Q: What does PBEsol give for W2Al (I4/mmm)?
A: The unit-cell volume (Z = 2) is 92.33 Å³ and the volume per atom is 15.39 Å³.